First-principles data

With EAM (force field), we obtain for Co₃Ni₈ in C2/m, no. 12 a unit-cell volume (Z = 2) of 254.7 Å³ and a volume per atom of 11.58 Å³.
With DFT-PBEsol, we obtain for Ga₄SbAs₃ in P6₃mc, no. 186 a unit-cell volume of 384.9 Å³, a number of formula units Z of 2 and a volume per atom of 24.06 Å³.
With MS1, we obtain for NiNbAl2 in P4/mmm a unit-cell volume (4 atoms) of 57.37 Å³.
Calculations on hexagonal CuSe with SCAN yield a unit-cell volume of 236.4 Å³ and a number of atoms in the cell of 12.
Calculations on ZrWN₂ in P3̄m1, no. 164 with DFT-PBE yield a unit-cell volume of 44.47 Å³ and a number of formula units Z of 1.
With DFT-PBE, we obtain for HfTi3S4O4 in Cmmm a unit-cell volume (24 atoms) of 361.9 Å³.
Calculations on SrMn₂Ge in Pmmn, no. 59 with DFT (r2SCAN) yield a unit-cell volume (Z = 2) of 188.6 Å³.
Calculations on Na₂CO₃ in C2/c, no. 15 with DFT (r2SCAN) yield a unit-cell volume of 269.3 Å³ and a number of atoms in the cell of 24.
Calculations on Nb₂MoPd in P4/mmm, no. 123 with rev-vdW-DF2 yield a unit-cell volume of 66.81 Å³, a number of atoms in the cell of 4 and a volume per atom of 16.70 Å³.
With DFT (r2SCAN), we obtain for YRhBi in P6̄2m, no. 189 a unit-cell volume (Z = 3) of 200.2 Å³.
Calculations on rock-salt TbTe with DFT-PBEsol yield a unit-cell volume (Z = 4) of 225.5 Å³.
With PBE+D3(BJ), we obtain for NaGaS₂ in P6̄m2, no. 187 a unit-cell volume of 192.9 Å³ and a number of formula units Z of 2.